| crystal | space group | case | method | remark | result |
|---|---|---|---|---|---|
| PtSc6N4 | I4/mmm | - | DFT (r2SCAN) | - | magnetization M 0.00 μB per atom |
| ZnAl2SiP4 | I-42m | using the ZnGa2SiP4 cell parameters | DFT (r2SCAN) | - | lowest zone-centre optic mode frequency (negative when imaginary) 123.9 cm⁻¹ |
| CsKHgCl4 | P21/m | - | r2SCAN with spin–orbit coupling | - | valence-band spin splitting 0.00 meV; valence-band spin-splitting strength αv 0.00 eV Å; SOC-induced conduction-band spin splitting 0.00 meV; spin-splitting coefficient αCB 0.00 eV Å |
| SrLiP | P-6m2 | - | DFT (r2SCAN) | - | C44 20.92 GPa; Hill-averaged Poisson ratio 0.213; longitudinal wave velocity of the polycrystalline aggregate 5.351 km s⁻¹; S-wave velocity of the polycrystalline material 3.230 km s⁻¹; elastic Debye temperature θD 376.6 K |
| YHfZr2P4 | P2/m | - | DFT (r2SCAN) | - | C_abs/V of a small sphere in water (400–700 nm) 18 μm²/μm³; C_abs/V of a small sphere in water (700–1350 nm) 12 μm²/μm³ |
| CdBe2S2Se | R3m | - | r2SCAN-L | - | calculated direct gap Eg,dir 1.249 eV |
| NbSb | P213 | - | DFT (PBEsol) | - | density 9.099 g/cm³; average distance from each atom to its closest neighbor 2.755 angstrom; lattice constant a 5.391 angstrom; average of the 13 shortest interatomic distances from the Nb site 3.084 angstrom |
| Nb2FeRuAs2 | Pm | - | r2SCAN shifted to the HSE06 gap | - | long-wavelength refractive index 4.32; electronic part of the relative permittivity (εel) 18.7; refractive index at 589 nm 5.60; birefringence in the long-wavelength limit 0.027; birefringence at a wavelength of 589 nm 0.045; direct absorption onset at α = 1 μm⁻¹ 2.04 eV |
| GeMoO4 | I41md | - | DFT (r2SCAN) | without scattering by electrons or spins | BTE-calculated LTC along the a axis at 300 K using r2SCAN 18.44 W/m-K; b-axis κl at T = 300 K obtained by solving the BTE with the r²SCAN functional 18.44 W/m-K; lattice thermal conductivity κL in the c direction at 300 K from the phonon BTE with the r2SCAN functional 31.35 W/m-K; isotropic average of the lattice thermal conductivity tensor at 300 K without isotopic disorder (phonon Boltzmann equation, r2SCAN meta-GGA) 23.54 W/m-K; lattice thermal conductivity along the most conductive direction at 300 K (BTE, r2SCAN) 31.35 W/m-K |
| Rb2CoS2 | Ibam | - | r2SCAN+rVV10 | - | C11 43.4 GPa; C12 20.2 GPa; C13 18.1 GPa; C22 53.5 GPa; C23 11.5 GPa; C33 65.2 GPa |
| NiHCl4 | P-1 | - | r2SCAN+U+rVV10 | - | mean Bader effective charge QB of Ni 1.16 e; mean Bader effective charge QB of H 0.36 e; mean Bader effective charge QB of Cl -0.38 e |
| NbIrP | Pnma | - | DFT (r2SCAN) | - | Nb 4d orbital occupancy per atom 4.4; mean energy of the filled niobium 4d states measured from the Fermi level -3.14 eV; Ir 5d orbital occupancy per atom 7.9; mean energy of the filled iridium 5d states measured from the Fermi level -4.19 eV; P 3p orbital occupancy per atom 3.5; mean energy of the filled phosphorus 3p states measured from the Fermi level -6.13 eV |